With r2SCAN+U, we obtain for BaTbMn2O6 (space group Cmmm) a DOS at EF of 0.12 per eV per atom.
Calculations on C20H25NO5 (space group P1) with r2SCAN+rVV10 yield a calculated smallest valence-to-conduction band separation at the same k-point of 3.98 eV.
With r2SCAN+rVV10, we obtain for CaLaTe2 (space group P4/mmm) an absorptive part of the interband relative permittivity at 0.5 eV of 0.69, an absorptive part of the interband relative permittivity at 0.75 eV of 0.29, an absorptive part of the interband relative permittivity at 1 eV of 0.30, an absorptive part of the interband relative permittivity at 1.25 eV of 1.2, an absorptive part of the interband relative permittivity at 1.5 eV of 2.2 and an absorptive part of the interband relative permittivity at 2 eV of 1.5.
Calculations on Ca2Nb2O7 (space group Fd-3m) with GW (G0W0 from r2SCAN) yield a calculated band gap Eg of 3.62 eV. In the lab, Ca2Nb2O7 (phase not stated) shows a band gap of 4.3 eV (powder).
Calculations on triclinic copper tungstate (space group P-1) with PBE+D3 yield a ΔHf of -1.57 eV/atom. Experimentally, it has a formation enthalpy of -1105 kJ/mol (298 K).
With r²SCAN, we obtain for Mo5As4 (space group I4/m) a magnetic moment of 0.00 μB/atom.
With HSE06 + spin-orbit coupling, we obtain for electrons in the conduction band of CaHf(BO3)2 (space group R-3) a thermopower at 900 K for a doping level of 1e+18 cm⁻³ of -778 μV K⁻¹, a thermopower at 900 K for a doping level of 1e+19 cm⁻³ of -580 μV K⁻¹, a thermopower at 900 K for a doping level of 1e+20 cm⁻³ of -382 μV K⁻¹ and a thermopower at 900 K for a doping level of 1e+21 cm⁻³ of -187 μV K⁻¹.
With r2SCAN+rVV10, we obtain for CdIn2SnAs4 (space group I-42m) (600 K) a cubic anharmonicity of the forces at classical thermal amplitudes as a percentage of the harmonic term of 26, a percentage of the inverse lifetime of heat-carrying phonons due to four-phonon collisions of 34 and a wave-like tunneling share of κL in percent of 3.
Calculations on SrSnI4 (space group C2/m) with r2SCAN+rVV10 yield a volume of 43.0 Å^3/atom.
With r²SCAN, we obtain for Hf2FeCo (space group P4/mmm) an absorptive part of the interband relative permittivity at 0.5 eV of 29, an absorptive part of the interband relative permittivity at 0.75 eV of 16, an absorptive part of the interband relative permittivity at 1 eV of 12, an absorptive part of the interband relative permittivity at 1.25 eV of 13, an absorptive part of the interband relative permittivity at 1.5 eV of 14 and an absorptive part of the interband relative permittivity at 2 eV of 18.
Calculations on ZrPtSe2Te2 (space group P3m1) (+1.5% [11-20] uniaxial strain, lateral dimensions fixed) with rVV10 yield a calculated band gap Eg of 0.00 eV.
With r²SCAN, we obtain for the Mg-H pair (Mg_Zn–H_i) in IGZO (InGaZnO4) (space group P2/m) (long-range-ordered alloy) a pairing energy for (Mg_Zn-H_i)^+ from Mg_Zn^0 + H_i^+ (isolated defects minus complex) of 0.00 eV.
With PBEsol, we obtain for a neutral W monovacancy (V_W) (site 2 of 3) in ordered W0.75Mo0.25Se0.25Te1.75 (space group P3m1) (36-atom host supercell) (remark: doubtful) a net magnetic moment of the simulation cell (spin only) of 0.301 Bohr magnetons and a largest atomic spin magnetic moment of 0.122 Bohr magnetons.
With r²SCAN, we obtain for Rb3KRu2O8 (space group P-3m1) an in-plane electron effective mass m*ab of 8.4 mₑ and an electron effective mass along c of 25 mₑ.
Calculations on Cs2TlAsCl6 (space group P21/c) with r2SCAN+rVV10 yield an E_hull of 33 meV per atom, an atomisation energy per atom of 3.05 eV/atom, a ρ of 3.92 g/cm³ and a formation energy E_f calculated with spin–orbit coupling (SOC) of -1.552 eV/atom.
With r²SCAN, we obtain for CaNbVO6 (space group P-31c) an E_hull of 85 meV per atom, an atomisation energy per atom of 6.25 eV/atom and a ρ of 4.14 g/cm³.
Calculations on FeGeSbO6 (space group P-31c) with r2SCAN+U and HSE06 yield a frequency of the most intense IR-active phonon of 514 cm-1, an integrated IR intensity (strongest peak) of 2592 km/mol, a total integrated IR intensity of 8305 km/mol and a highest longitudinal-optic (LO) polar mode frequency of 744 cm-1.
Calculations on nickel disilicide (NiSi2) (space group Cmce) with r²SCAN yield an rms vibrational amplitude of nickel along a single axis at T = 0 K of 0.040 Å and an rms vibrational amplitude of silicon along a single axis at T = 0 K of 0.048 Å.
With r²SCAN, we obtain for Mg3Rh (space group Pmmn) a DOS at EF of 0.40 per eV per atom.
With r2SCAN+rVV10 shifted to the HSE06 gap, we obtain for C13H9CuN3O3S2 (space group P-1) a 589 nm refractive index along an indicatrix axis inclined at 36° to a of 1.72, a n(589 nm) at 49° from c of 2.02 and a n(589 nm) at 41° from c of 2.17.
Calculations on CaPb3Te4 (space group R-3m) with HSE06 yield a calculated band gap Eg of 1.44 eV.
Calculations on CsLiS (space group P4/nmm) with r2SCAN+rVV10 yield an in-plane electron effective mass m*ab of 0.48 mₑ.
With LDA, we obtain for ordered AgI0.25Cl0.25Br0.5 (space group I-4) a hole effective mass (harmonic mean over directions) of 0.479 mₑ.
With r2SCAN+U, we obtain for Cs2RbNpCl6 (space group P21/c) an occupied Np 5f band center relative to the valence band maximum of -0.26 eV, a Cl 3p orbital occupancy per atom of 5.6 and an occupied Cl 3p band center relative to the valence band maximum of -3.05 eV.